r2SCAN with the coupling to phonons run on TiNb₆MoC₈ (Fm-3m, no. 225), spin-orbit: if heavy finished: Sommerfeld coefficient γ in r2SCAN, with any correction for spin-orbit coupling = 22.85 mJ/(mol K²)
r2SCAN with the coupling to phonons run on Y₂N (R-3m, no. 166) finished: Sommerfeld coefficient γ in r2SCAN, with any correction for spin-orbit coupling = 6.82 mJ/(mol K²)
r2SCAN with the coupling to phonons run on Ti4P3S (P-3m1), spin-orbit: if heavy finished: Sommerfeld coefficient γ in r2SCAN, with any correction for spin-orbit coupling = 9.97 mJ/(mol K²)
r2SCAN with the coupling to phonons run on Sc₃PdGa₃ (Cmcm, no. 63), spin-orbit: if heavy finished: Sommerfeld coefficient γ in r2SCAN, with any correction for spin-orbit coupling = 19.17 mJ/(mol K²)
Eliashberg theory (on r2SCAN's linear response, with PBEsol's spin-orbit correction) run on HfZrN₂ (P6₃/mmc, no. 194) finished: Sommerfeld coefficient γ in r2SCAN, with any correction for spin-orbit coupling = 0.63 mJ/(mol K²), superconducting temperature by anisotropic Eliashberg theory in r2SCAN, with any correction for spin-orbit coupling = 0.0 K, electron-phonon coupling λ = 0.108, superconducting temperature by isotropic Eliashberg theory in r2SCAN, with any correction for spin-orbit coupling = 0.0 K, product of λ and the phonons' mean square energy in r2SCAN, with any correction for spin-orbit coupling = 216 meV², logarithmic mean energy of the phonons that couple = 33.2 meV
r2SCAN with the coupling to phonons run on LiMg6 (R-3) finished: Sommerfeld coefficient γ in r2SCAN, with any correction for spin-orbit coupling = 7.56 mJ/(mol K²)
Eliashberg theory (on r2SCAN's linear response, with PBEsol's spin-orbit correction) run on CuSb (P6₃/mmc, no. 194) finished: Sommerfeld coefficient γ in r2SCAN, with any correction for spin-orbit coupling = 3.43 mJ/(mol K²), superconducting temperature by anisotropic Eliashberg theory in r2SCAN, with any correction for spin-orbit coupling = 2.4 K, electron-phonon coupling λ = 0.65, superconducting temperature by isotropic Eliashberg theory = 2.2 K, spread of the superconducting gap over the Fermi surface in r2SCAN, with any correction for spin-orbit coupling = 48 %, London penetration depth without defects in r2SCAN, with any correction for spin-orbit coupling = 35 nm
r2SCAN with the coupling to phonons run on FeB-type ZrGe finished: Sommerfeld coefficient γ in r2SCAN, with any correction for spin-orbit coupling = 0.89 mJ/(mol K²)
r2SCAN with the coupling to phonons run on Ba₂Zn₆Ge₃ (P-62m, no. 189) finished: Sommerfeld coefficient γ in r2SCAN, with any correction for spin-orbit coupling = 9.41 mJ/(mol K²)
r2SCAN with the coupling to phonons run on Sc₂TiN₃ (C2/m, no. 12), spin-orbit: if heavy finished: Sommerfeld coefficient γ in r2SCAN, with any correction for spin-orbit coupling = 4.51 mJ/(mol K²)
Eliashberg theory (on r2SCAN's linear response, with PBEsol's spin-orbit correction) run on Zr₄PbC₃ (R-3m, no. 166) finished: Sommerfeld coefficient γ in r2SCAN, with any correction for spin-orbit coupling = 9.80 mJ/(mol K²), superconducting temperature by anisotropic Eliashberg theory in r2SCAN, with any correction for spin-orbit coupling = 1.4 K, electron-phonon coupling λ = 0.46, superconducting temperature by isotropic Eliashberg theory = 1.1 K, London penetration depth without defects in r2SCAN, with any correction for spin-orbit coupling = 60 nm, coherence length without defects in r2SCAN, with any correction for spin-orbit coupling = 438 nm
Eliashberg theory (on r2SCAN's linear response, with PBEsol's spin-orbit correction) run on HfSiS (P4/nmm, no. 129) finished: Sommerfeld coefficient γ in r2SCAN, with any correction for spin-orbit coupling = 0.90 mJ/(mol K²), superconducting temperature by anisotropic Eliashberg theory in r2SCAN, with any correction for spin-orbit coupling = 0.0 K, electron-phonon coupling λ = 0.12, superconducting temperature by isotropic Eliashberg theory = 0.0 K, product of λ and the phonons' mean square energy in r2SCAN, with any correction for spin-orbit coupling = 129 meV², logarithmic mean energy of the phonons that couple in r2SCAN, with any correction for spin-orbit coupling = 26.8 meV
r2SCAN with the coupling to phonons run on Sc₇Se₆S (R-3, no. 148), spin-orbit: if heavy finished: Sommerfeld coefficient γ in r2SCAN, with any correction for spin-orbit coupling = 19.74 mJ/(mol K²)
r2SCAN with the coupling to phonons run on Sc₃GaO (Pm-3m, no. 221), spin-orbit: if heavy finished: Sommerfeld coefficient γ in r2SCAN, with any correction for spin-orbit coupling = 9.60 mJ/(mol K²)
r2SCAN with the coupling to phonons run on Zr₄NbN₂ (I4/mmm, no. 139), spin-orbit: if heavy finished: Sommerfeld coefficient γ in r2SCAN, with any correction for spin-orbit coupling = 28.80 mJ/(mol K²)